{"compound": "(1 1 0) IrCo4Al5 surface", "space_group": "P4/mmm, no. 123", "system": "6.1 Å thick layer", "method": "HSE", "remark": "doubtful: it includes the strain energy of another functional's geometry", "surface formation energy [J m⁻²]": 2.48}
{"compound": "(1 0 1) AgCuGaBS4 surface", "space_group": "I-4, no. 82", "method": "r²SCAN+rVV10", "surface formation energy [J m⁻²]": 0.59}
{"compound": "HfV6Sn6", "space_group": "P6/mmm", "system": "(10-11) surface, 4.1 Å film", "method": "r²SCAN+rVV10+SOC", "remark": "doubtful: it includes the strain energy of another functional's geometry", "surface formation energy [J m⁻²]": 1.59}
{"compound": "(0001) Ba2PI surface", "space_group": "R-3m, no. 166", "method": "r²SCAN", "remark": "may be polar", "surface formation energy [J m⁻²]": 0.75}
{"compound": "(11-20) TiVC2 surface", "space_group": "P63/mmc, no. 194", "system": "4.5 Å thick layer", "method": "r²SCAN", "remark": "doubtful: the cells may be in different spin or electronic states, so their differences needn't come from the stated change", "surface formation energy [J m⁻²]": 3.36}
{"compound": "(1 1 0) Sc4Zr surface", "space_group": "I4/m, no. 87", "system": "5.1 Å thick layer", "method": "HISS", "remark": "doubtful: it includes the strain energy of another functional's geometry", "surface formation energy [J m⁻²]": 1.41}
{"compound": "(1 0 0) AgCdGaTe3 surface", "space_group": "Cm, no. 8", "method": "r²SCAN+rVV10", "remark": "may be polar", "surface formation energy [J m⁻²]": 0.43}
{"compound": "(1 1 0) MnNiN2 surface", "space_group": "I-42d, no. 122", "system": "6.0 Å thick layer", "method": "HSEsol", "remark": "doubtful: it includes the strain energy of another functional's geometry", "surface formation energy [J m⁻²]": 1.34}